Calculated properties

triclinic Sb(CH$_{3}$)(N$_{3}$)$_{2}$ in P$\bar{1}$ was studied in r2SCAN+rVV10, where its mean Bader charge (Sb) equals 1.63 e, its mean Bader charge (C) equals -0.47 e, its mean Bader charge (N) equals -0.22 e and its mean Bader charge (H) equals 0.06 e.